Computed values

formula	space group	method	result
LaGaSe2	Cm	r2SCAN+rVV10	molar heat capacity at constant volume at 50 K 39.6 J/(mol K); molar heat capacity at constant volume at 100 K 74.4 J/(mol K); molar heat capacity at constant volume at 200 K 92.0 J/(mol K); molar heat capacity at constant volume at 298 K 96.4 J/(mol K); molar heat capacity at constant volume at 600 K 98.8 J/(mol K); molar heat capacity at constant volume at 1000 K 99.6 J/(mol K)
Fe<sub>3</sub>Se<sub>2</sub>	Cmcm, #63	PBEsol+DMFT	electronic heat capacity coefficient 87.25 mJ/(mol K²)
Hf<sub>3</sub>ZrBi<sub>2</sub>As<sub>2</sub>	P3m1, #156	r2SCAN	E_above_hull 0.0 meV/atom; cohesive energy per atom 5.18 eV atom⁻¹; DOS(E<sub>F</sub>) 0.25 per eV per atom; band value of the electronic specific heat coefficient 4.72 mJ/(mol K²); D<sub>calc</sub> 10.98 g/cm3; SOC-corrected formation energy -0.780 eV atom⁻¹
Ni<sub>3</sub>AuBi<sub>8</sub>	R-3, #148	r2SCAN	E_above_hull 43 meV/atom; cohesive energy per atom 2.93 eV atom⁻¹; DOS(E<sub>F</sub>) 0.42 per eV per atom; band value of the electronic specific heat coefficient 12.0 mJ/(mol K²); D<sub>calc</sub> 11.57 g/cm3; SOC-corrected formation energy 0.080 eV atom⁻¹